crystal	space group	theory	formation energy [eV/atom]
Nb3SeIBr3Cl3	#156	r²SCAN+rVV10	-1.3
BaRhO6I	P312	r²SCAN+D3(BJ)-ATM	-1.4